DFT results

According to r²SCAN with HSE06 band edges, As_Se in Cu2AgPSe4 (I-42m) (at the allowed chemical potentials that minimize its formation energy) has a ΔE_f(q = +1) with the Fermi energy at the VBM of 1.78 eV, a ΔE_f(q = 0) with the Fermi energy at the VBM of 1.02 eV and a ΔE_f(q = -1) with the Fermi energy at the VBM of 1.76 eV.
At the r²SCAN with HSE06 band edges level, Ir_V in V3IrO9 (C2/c) (Wyck. 4e, frac. coords 0 0.47 0.25, defect's lowest-energy growth limit) (remark: further charges may be stable) shows a ΔE_f(q = 0) with the Fermi energy at the VBM of 2.80 eV, a ΔE_f(q = -1) with the Fermi energy at the VBM of 3.98 eV and a ΔE_f(q = -2) with the Fermi energy at the VBM of 5.60 eV.
According to r²SCAN with HSE06 band edges, Li_C in cubic diamond (carbon) (at the allowed chemical potentials that minimize its formation energy) has a ΔE_f(q = 0) with the Fermi energy at the VBM of 8.44 eV, a ΔE_f(q = -1) with the Fermi energy at the VBM of 10.88 eV, a ΔE_f(q = -2) with the Fermi energy at the VBM of 14.33 eV and a ΔE_f(q = -3) with the Fermi energy at the VBM of 18.80 eV.
According to r²SCAN with HSE06 band edges, Ca_i in Ti2CaO5 (Pbam) (at the allowed chemical potentials that minimize its formation energy) (remark: further charges may be stable) has a ΔE_f(q = +2) with the Fermi energy at the VBM of -3.61 eV.
According to r²SCAN with HSE06 band edges, W_i in zinc-blende cadmium(II) sulfide (F-43m) (at the allowed chemical potentials that minimize its formation energy) (remark: further charges may be stable) has a ΔE_f(q = +4) with the Fermi energy at the VBM of 0.32 eV and a ΔE_f(q = +3) with the Fermi energy at the VBM of 1.21 eV.
According to r²SCAN+rVV10 with HSE06 band edges, V_Mg in InMg2AgTe4 (I-42m) (at the allowed chemical potentials that minimize its formation energy) (remark: further charges may be stable) has a ΔE_f(q = +2) with the Fermi energy at the VBM of 1.86 eV, a ΔE_f(q = -1) with the Fermi energy at the VBM of 2.31 eV and a ΔE_f(q = -2) with the Fermi energy at the VBM of 3.27 eV.
According to r²SCAN with HSE06 band edges, Ti on Al's site in CaAlSiO4F (C2/c) (in the growth that favours it most) has a ΔE_f(q = +1) with the Fermi energy at the VBM of -2.91 eV, a ΔE_f(q = -1) with the Fermi energy at the VBM of 6.79 eV, a ΔE_f(q = -2) with the Fermi energy at the VBM of 13.88 eV and a ΔE_f(q = -3) with the Fermi energy at the VBM of 21.07 eV.
According to r²SCAN with HSE06 band edges, Ba vacancy in Ba2GaNbO6 (Fm-3m) (in the growth that favours it most) has a ΔE_f(q = +2) with the Fermi energy at the VBM of 3.70 eV, a ΔE_f(q = 0) with the Fermi energy at the VBM of 4.90 eV, a ΔE_f(q = -1) with the Fermi energy at the VBM of 5.41 eV and a ΔE_f(q = -2) with the Fermi energy at the VBM of 6.21 eV.
According to r²SCAN with HSE06 band edges, F on O's site in α-quartz SiO2 (P3221) (in the growth that favours it most) has a ΔE_f(q = +1) with the Fermi energy at the VBM of -2.83 eV, a ΔE_f(q = 0) with the Fermi energy at the VBM of 2.61 eV and a ΔE_f(q = -1) with the Fermi energy at the VBM of 7.62 eV.
At the r²SCAN+rVV10 with HSE06 band edges level, Sb_i in antimony tritelluride (Sb2Te3) (C2/m) (at the allowed chemical potentials that minimize its formation energy) (remark: further charges may be stable; From another starting structure this defect rearranged the whole cell, so a lower form exists, its energies are upper limits, and its levels may be wrong) shows a ΔE_f(q = +3) with the Fermi energy at the VBM of 0.53 eV, a ΔE_f(q = +2) with the Fermi energy at the VBM of 0.85 eV and a ΔE_f(q = +1) with the Fermi energy at the VBM of 0.98 eV.
According to r²SCAN with HSE06 band edges, V_P in Ca2P2S6 (P2_1/c) (at the allowed chemical potentials that minimize its formation energy) has a ΔE_f(q = +3) with the Fermi energy at the VBM of -0.23 eV, a ΔE_f(q = +1) with the Fermi energy at the VBM of -0.42 eV, a ΔE_f(q = 0) with the Fermi energy at the VBM of 2.00 eV, a ΔE_f(q = -1) with the Fermi energy at the VBM of 4.18 eV and a ΔE_f(q = -2) with the Fermi energy at the VBM of 7.13 eV.
At the r²SCAN with HSE06 band edges level, K_Cs in cesium nitrite (CsNO2) (P3_121) (reservoirs: phases into which the host would decompose) shows a ΔE_f(q = +1) with the Fermi energy at the VBM of -1.08 eV and a ΔE_f(q = 0) with the Fermi energy at the VBM of 0.37 eV.
At the r²SCAN with HSE06 band edges level, C vacancy in Mg2C (Fm-3m) (in the growth that favours it most) (remark: further charges may be stable) shows a ΔE_f(q = +2) with the Fermi energy at the VBM of -0.37 eV, a ΔE_f(q = +1) with the Fermi energy at the VBM of 0.96 eV and a ΔE_f(q = 0) with the Fermi energy at the VBM of 2.34 eV.
At the r²SCAN with HSE06 band edges level, O_i in geikielite (magnesium metatitanate) (R-3) (at the allowed chemical potentials that minimize its formation energy) (remark: further charges may be stable) shows a ΔE_f(q = +1) with the Fermi energy at the VBM of 1.70 eV, a ΔE_f(q = 0) with the Fermi energy at the VBM of 3.07 eV and a ΔE_f(q = -1) with the Fermi energy at the VBM of 6.76 eV.
According to r²SCAN+rVV10 with HSE06 band edges, N_Se in InZnAgSe3 (Cm) (2a site (0.18, 0, 0.94), most favorable growth conditions for the defect) has a ΔE_f(q = 0) with the Fermi energy at the VBM of 3.15 eV and a ΔE_f(q = -1) with the Fermi energy at the VBM of 3.26 eV.
At the r²SCAN with HSE06 band edges level, F_Se in AlMg2CuSe4 (I-42m) (at the allowed chemical potentials that minimize its formation energy) shows a ΔE_f(q = +1) with the Fermi energy at the VBM of 0.54 eV and a ΔE_f(q = -1) with the Fermi energy at the VBM of 4.76 eV.
According to r²SCAN with HSE06 band edges, Sc_i in spinel magnesium scandium selenide (Fd-3m) (at the allowed chemical potentials that minimize its formation energy) has a ΔE_f(q = +3) with the Fermi energy at the VBM of -3.03 eV, a ΔE_f(q = +2) with the Fermi energy at the VBM of -1.75 eV, a ΔE_f(q = +1) with the Fermi energy at the VBM of -0.04 eV, a ΔE_f(q = 0) with the Fermi energy at the VBM of 1.94 eV and a ΔE_f(q = -1) with the Fermi energy at the VBM of 4.12 eV.
According to r²SCAN+rVV10 with HSE06 band edges, V_Hg in Cd2HgSeS2 (Cmc2_1) (at the allowed chemical potentials that minimize its formation energy) (remark: further charges may be stable) has a ΔE_f(q = -2) with the Fermi energy at the VBM of 3.29 eV.
At the r²SCAN with HSE06 band edges level, H_i in Ga4CdAs4Se (R3m) (at the allowed chemical potentials that minimize its formation energy) shows a ΔE_f(q = +1) with the Fermi energy at the VBM of 1.12 eV and a ΔE_f(q = -1) with the Fermi energy at the VBM of 2.84 eV.
At the r²SCAN with HSE06 band edges level, V_Se in HgAg2GeSeS3 (Cm) (at the allowed chemical potentials that minimize its formation energy) (remark: further charges may be stable) shows a ΔE_f(q = +2) with the Fermi energy at the VBM of 0.19 eV, a ΔE_f(q = +1) with the Fermi energy at the VBM of 1.03 eV and a ΔE_f(q = 0) with the Fermi energy at the VBM of 1.19 eV.
According to r²SCAN with HSE06 band edges, Li_Hg in HgAg2SiS4 (Pmn2_1) (at the allowed chemical potentials that minimize its formation energy) has a ΔE_f(q = +1) with the Fermi energy at the VBM of 1.18 eV, a ΔE_f(q = 0) with the Fermi energy at the VBM of 0.67 eV and a ΔE_f(q = -1) with the Fermi energy at the VBM of 0.74 eV.
At the r²SCAN with HSE06 band edges level, Ti on Ta's site in B-Ta2O5 (C2/c) (in the growth that favours it most) shows a ΔE_f(q = -1) with the Fermi energy at the VBM of 2.92 eV and a ΔE_f(q = -2) with the Fermi energy at the VBM of 7.30 eV.
According to r²SCAN with HSE06 band edges, a vanadium-on-gallium substitution in calcium selenogallate (CaGa2Se4) (Fddd) (32h position, fractional coordinates 0.08, 0.3, 0.25, optimal growth conditions for forming this defect) has a ΔE_f(q = +2) with the Fermi energy at the VBM of -0.13 eV, a ΔE_f(q = +1) with the Fermi energy at the VBM of 0.06 eV, a ΔE_f(q = 0) with the Fermi energy at the VBM of 0.79 eV, a ΔE_f(q = -1) with the Fermi energy at the VBM of 2.89 eV and a ΔE_f(q = -2) with the Fermi energy at the VBM of 6.17 eV.
According to r²SCAN with HSE06 band edges, V_Sr in aragonite-type strontium carbonate (at the allowed chemical potentials that minimize its formation energy) (remark: further charges may be stable) has a ΔE_f(q = -1) with the Fermi energy at the VBM of 4.38 eV and a ΔE_f(q = -2) with the Fermi energy at the VBM of 6.74 eV.